Simulation summary

Hf1 O2 (Pca21, No. 29), Y_Hf; DFT-HSE06 (remark: the host may rearrange around Y_Hf(+1)); transition level above valence band (+1/0) 0.45 eV; transition level below conduction band (+1/0) 5.64 eV
Rb1 S2 Sb1 (P-1, No. 2), V_S, crystallographic site 2i, (x, y, z) = (0.33, 0.98, 0.37); r2SCAN+rVV10 with HSE06 band edges (remark: further charges may be stable); transition level above valence band (+2/+1) 0.86 eV; transition level below conduction band (+2/+1) 1.83 eV; transition level above valence band (+1/0) 1.01 eV; transition level below conduction band (+1/0) 1.68 eV